According to r2SCAN, PtSi3P2 (space group P1, No. 1) (at a temperature of 600 K) has a 50% thermal conductivity accumulation frequency at 100 nm grain size of 79 1/cm and a 90% thermal conductivity accumulation frequency at 100 nm grain size of 169 1/cm. At the r2SCAN+U level, PdCrSbO6 (space group P42nm, No. 102) (at a temperature of 300 K) shows a 50% thermal conductivity accumulation frequency at 100 nm grain size of 123 1/cm and a 90% thermal conductivity accumulation frequency at 100 nm grain size of 264 1/cm. At the r2SCAN level, CdP2 (space group I4122) (at 300 K) shows a 50% thermal conductivity accumulation frequency at 100 nm grain size of 57 1/cm and a 90% thermal conductivity accumulation frequency at 100 nm grain size of 142 1/cm. According to r2SCAN+U, Mn4Nb2O9 (space group P-3c1, No. 165) (at a temperature of 300 K) has a 50% thermal conductivity accumulation frequency at 100 nm grain size of 73 1/cm and a 90% thermal conductivity accumulation frequency at 100 nm grain size of 184 1/cm. At the r2SCAN level, ZnRuSbO6 (space group P42nm) (at 600 K) shows a 50% thermal conductivity accumulation frequency at 100 nm grain size of 93 1/cm and a 90% thermal conductivity accumulation frequency at 100 nm grain size of 215 1/cm. According to r2SCAN+U, Ca3Mn2O7 (space group Cmc21, No. 36) (at a temperature of 300 K) has a 50% thermal conductivity accumulation frequency at 100 nm grain size of 87 1/cm and a 90% thermal conductivity accumulation frequency at 100 nm grain size of 359 1/cm. According to r2SCAN, TbAsO4 (space group I41/amd) (at 300 K) has a 50% thermal conductivity accumulation frequency at 100 nm grain size of 82 1/cm and a 90% thermal conductivity accumulation frequency at 100 nm grain size of 203 1/cm. At the r2SCAN level, Cu6GeNbS8 (space group P63mc) (at 600 K) shows a 50% thermal conductivity accumulation frequency at 100 nm grain size of 37 1/cm and a 90% thermal conductivity accumulation frequency at 100 nm grain size of 61 1/cm. At the r2SCAN+U level, Mn2Ti3O8 (space group C2/m, No. 12) (at a temperature of 300 K) shows a 50% thermal conductivity accumulation frequency at 100 nm grain size of 81 1/cm and a 90% thermal conductivity accumulation frequency at 100 nm grain size of 279 1/cm. At the r2SCAN level, Cd2P3Cl (space group C2/c, No. 15) (at a temperature of 300 K) shows a 50% thermal conductivity accumulation frequency at 100 nm grain size of 47 1/cm and a 90% thermal conductivity accumulation frequency at 100 nm grain size of 232 1/cm. At the r2SCAN level, SrLu2O4 (space group Cmcm, No. 63) (at a temperature of 600 K) shows a 50% thermal conductivity accumulation frequency at 100 nm grain size of 89 1/cm and a 90% thermal conductivity accumulation frequency at 100 nm grain size of 192 1/cm. According to r2SCAN, Y3BiO3 (space group C2/m, No. 12) (at a temperature of 300 K) has a 50% thermal conductivity accumulation frequency at 100 nm grain size of 54 1/cm and a 90% thermal conductivity accumulation frequency at 100 nm grain size of 219 1/cm. At the r2SCAN level, CuMnHfSe4 (space group Imma, No. 74) (at a temperature of 300 K) shows a 50% thermal conductivity accumulation frequency at 100 nm grain size of 39 1/cm and a 90% thermal conductivity accumulation frequency at 100 nm grain size of 103 1/cm. At the r2SCAN level, Lu2GeO5 (space group P21/c, No. 14) (at a temperature of 600 K) shows a 50% thermal conductivity accumulation frequency at 100 nm grain size of 54 1/cm and a 90% thermal conductivity accumulation frequency at 100 nm grain size of 220 1/cm. According to r2SCAN, GdMoO4Br (space group P-1, No. 2) (at a temperature of 300 K) has a 50% thermal conductivity accumulation frequency at 100 nm grain size of 47 1/cm and a 90% thermal conductivity accumulation frequency at 100 nm grain size of 282 1/cm. At the r2SCAN level, Y2CS (space group R-3m, No. 166) (at a temperature of 600 K) shows a 50% thermal conductivity accumulation frequency at 100 nm grain size of 114 1/cm and a 90% thermal conductivity accumulation frequency at 100 nm grain size of 241 1/cm.